compound & symmetry & method & result \\
\hline
orthorhombic Sr$_{2}$CsCl$_{5}$ & Immm & r2SCAN+rVV10 & rms displacement along one axis at 298 K (Cs) 0.166 Å; rms displacement along one axis at 298 K (Sr) 0.117 Å; rms displacement along one axis at 298 K (Cl) 0.141 Å \\
Ag2TeCl6 & R-3 & r2SCAN+rVV10 & rms displacement along one axis at 298 K (Ag) 0.257 Å; rms displacement along one axis at 298 K (Te) 0.162 Å; rms displacement along one axis at 298 K (Cl) 0.196 Å \\
tetragonal EuLa$_{2}$S$_{4}$ & I$\bar{4}$2d & r2SCAN & rms displacement along one axis at 298 K (La) 0.085 Å; rms displacement along one axis at 298 K (Eu) 0.092 Å; rms displacement along one axis at 298 K (S) 0.091 Å \\
M-type LuTaO4 & C2/c & r2SCAN & rms displacement along one axis at 298 K (Lu) 0.063 Å; rms displacement along one axis at 298 K (Ta) 0.057 Å; rms displacement along one axis at 298 K (O) 0.076 Å \\
orthorhombic Ti$_{3}$C$_{2}$N & Immm & r2SCAN & rms displacement along one axis at 298 K (Ti) 0.052 Å; rms displacement along one axis at 298 K (C) 0.056 Å; rms displacement along one axis at 298 K (N) 0.057 Å \\
hexagonal Co$_{4}$YB & P6/mmm & r2SCAN & rms displacement along one axis at 298 K (Y) 0.078 Å; rms displacement along one axis at 298 K (Co) 0.071 Å; rms displacement along one axis at 298 K (B) 0.075 Å \\
orthorhombic dicobalt carbide & Pnnm & r2SCAN & rms displacement along one axis at 298 K (Co) 0.063 Å; rms displacement along one axis at 298 K (C) 0.068 Å \\
IrAl3 & P63/mmc & r2SCAN & rms displacement along one axis at 298 K (Ir) 0.065 Å; rms displacement along one axis at 298 K (Al) 0.083 Å \\
monoclinic Sr$_{2}$AlCO$_{3}$F$_{5}$ & P2$_{1}$/c & r2SCAN & rms displacement along one axis at 298 K (Sr) 0.089 Å; rms displacement along one axis at 298 K (Al) 0.081 Å; rms displacement along one axis at 298 K (C) 0.087 Å; rms displacement along one axis at 298 K (O) 0.105 Å; rms displacement along one axis at 298 K (F) 0.118 Å \\
rhombohedral strontium nitride bromide & R$\bar{3}$m & r2SCAN & rms displacement along one axis at 298 K (Sr) 0.091 Å; rms displacement along one axis at 298 K (N) 0.099 Å; rms displacement along one axis at 298 K (Br) 0.110 Å \\
monoclinic ThRb$_{4}$O$_{4}$ & C2/m & r2SCAN & rms displacement along one axis at 298 K (Rb) 0.134 Å; rms displacement along one axis at 298 K (Th) 0.095 Å; rms displacement along one axis at 298 K (O) 0.121 Å \\
triclinic calcium magnesium pyrophosphate & P$\bar{1}$ & r2SCAN & rms displacement along one axis at 298 K (Ca) 0.103 Å; rms displacement along one axis at 298 K (Mg) 0.081 Å; rms displacement along one axis at 298 K (P) 0.068 Å; rms displacement along one axis at 298 K (O) 0.091 Å \\
β-nickel diarsenide & - & r2SCAN & rms displacement along one axis at 298 K (Ni) 0.067 Å; rms displacement along one axis at 298 K (As) 0.072 Å \\
tetragonal BYF & P4/mmm & r2SCAN & rms displacement along one axis at 298 K (Ba) 0.096 Å; rms displacement along one axis at 298 K (Y) 0.080 Å; rms displacement along one axis at 298 K (F) 0.106 Å \\
tetragonal V$_{4}$SrNa$_{2}$O$_{12}$ & P4/nbm & r2SCAN & rms displacement along one axis at 298 K (Na) 0.142 Å; rms displacement along one axis at 298 K (Sr) 0.092 Å; rms displacement along one axis at 298 K (V) 0.089 Å; rms displacement along one axis at 298 K (O) 0.116 Å \\
monoclinic lithium europium tetraphosphate & C2/c & r2SCAN & rms displacement along one axis at 298 K (Li) 0.115 Å; rms displacement along one axis at 298 K (Eu) 0.083 Å; rms displacement along one axis at 298 K (P) 0.081 Å; rms displacement along one axis at 298 K (O) 0.108 Å \\